Calculated properties

At the PET-OMat-S (machine-learned potential) level, Au<sub>4</sub>Ag<sub>2</sub>Cd<sub>3</sub> in C2/m shows a volume of the conventional unit cell (18 atoms) of 346.7 Å³ and a volume per atom of 19.26 Å³. At the r2SCAN level, SrCrO<sub>2</sub> in I-42d shows a cell volume V (Z = 4) of 226.2 Å³. At the PBE+D3 level, calcium magnesium nitride (CaMg<sub>2</sub>N<sub>2</sub>) in P-3m1 shows a unit cell volume (5 atoms) of 66.81 Å³. According to MACE-MPA-0 (machine-learned potential), PbSi<sub>3</sub>C<sub>4</sub> in P3m1 has a unit cell volume (8 atoms) of 99.30 Å³.